Computed values

Within r2SCAN+rVV10, the (0001) surface of Cs2NaSb [P63/mmc] is found to have a surface semilocal ionisation energy of 1.80 eV and a surface semilocal electron affinity of 0.83 eV.
Within r2SCAN+rVV10, the (111) surface of ZnIn2SnO6 [Ibca] is found to have a surface semilocal ionisation energy of 6.82 eV and a surface semilocal electron affinity of 5.32 eV.